DFT results

## AuLiBrI [P3m1]
PBE+D3(BJ) results
conventional cell volume: 336.5 Å³
number of atoms in the cell: 12

## BaNiP2O7 [P-1, no. 2]
r2SCAN+U results
unit cell volume (22 atoms): 285.8 Å³

## rhombohedral WS2
DFT-LDA results
unit cell volume (hexagonal axes): 153.4 Å³
number of atoms in the cell: 9
volume per atom: 17.05 Å³

## PtPo2 [P-3m1, no. 164]
r2SCAN+rVV10 results
cell volume (3 atoms): 82.86 Å³
volume per atom: 27.62 Å³